Simulation summary

HSE06 run on hexagonal InGaO3 [P63/mmc] finished: complexity factor of the electrons in HSE06 = 1, electron mass in HSE06, in the lightest direction = 0.24 mₑ, electron mass in HSE06, in the heaviest direction = 0.24 mₑ, least vertical distance from the electrons' band to the next, near its edge, in HSE06 = 1.89 eV, assured complexity factor of the electrons in HSE06 = 1, assured density-of-states mass of the electrons in HSE06 = 0.24 mₑ